Simulation summary

Within r²SCAN+rVV10, 1T-Gd₂CCl₂ (P3̄m1) is found to have a Cv (T = 50 K) of 32.5 J/(mol K), a Cv (T = 100 K) of 72.5 J/(mol K), a Cv (T = 200 K) of 103.5 J/(mol K), a Cv (T = 298 K) of 113.5 J/(mol K), a Cv (T = 600 K) of 121.5 J/(mol K) and a Cv (T = 1000 K) of 123.5 J/(mol K). Ba2 La1 S3 (C2/m) was studied in r²SCAN+rVV10, where its energy above the convex hull equals 31 meV per atom, its cohesive energy of the solid equals 5.41 eV/atom, its total density of states (TDOS) at EF equals 0.32 per eV per atom, its bare linear specific-heat coefficient γb equals 4.56 mJ/(mol K²) and its ρ equals 4.77 g cm⁻³. The (10-10) surface of NiAgCu4 (P-3m1) (9.0 Å film) was studied in PBEsol+DMFT, where its electronic specific-heat coefficient γ equals 13.692 mJ/(mol K²). Br8 Cd1 Co2 K1 (P1) was studied in r²SCAN+U+rVV10, where its energy above the convex hull equals 107 meV per atom, its total density of states (TDOS) at EF equals 0.24 per eV per atom, its bare linear specific-heat coefficient γb equals 6.8 mJ/(mol K²) and its ρ equals 4.24 g cm⁻³. Within PBEsol+DMFT, Co1 Ge1 Ir1 Sc1 (F4̄3m) (at 10 GPa) is found to have an electronic specific-heat coefficient γ of 27.736 mJ/(mol K²). O4 Pb1 Pt2 (P1̄) was studied in r²SCAN, where its energy above the convex hull equals 0.0 meV per atom, its cohesive energy of the solid equals 4.51 eV/atom, its total density of states (TDOS) at EF equals 0.35 per eV per atom, its bare linear specific-heat coefficient γb equals 5.81 mJ/(mol K²), its ρ equals 11.77 g cm⁻³ and its formation enthalpy with spin-orbit coupling equals -0.828 eV/atom. Within r²SCAN, Fe1 O1 Pd1 Te1 (P4/nmm) is found to have a phonon contribution to the entropy (T = 50 K) of 19.2 J/(mol K), a phonon contribution to the entropy (T = 100 K) of 51.2 J/(mol K), a phonon contribution to the entropy (T = 200 K) of 101.2 J/(mol K), a phonon contribution to the entropy (T = 298 K) of 136.0 J/(mol K), a phonon contribution to the entropy (T = 600 K) of 202.0 J/(mol K) and a phonon contribution to the entropy (T = 1000 K) of 252.4 J/(mol K). Experimentally, CrB2 (P6/mmm) has a heat capacity of 50.7 J/(mol K) (hexagonal). Within r²SCAN, AlB2-type CrB₂ (P6/mmm) is found to have a Cv (T = 50 K) of 1.8 J/(mol K), a Cv (T = 100 K) of 12.0 J/(mol K), a Cv (T = 200 K) of 32.1 J/(mol K), a Cv (T = 298 K) of 46.2 J/(mol K), a Cv (T = 600 K) of 64.5 J/(mol K) and a Cv (T = 1000 K) of 70.8 J/(mol K).